Simulation summary

tetragonal La5AgS8 [I-4], temperature: 300; PET-MAD, anharmonic (SCPH), static frequency at 300 K, on a structure that the potential relaxed and DFT didn't; static ω(Γ) of the lowest optical branch at T = 300 K (SCPH, MLIP): 25 1/cm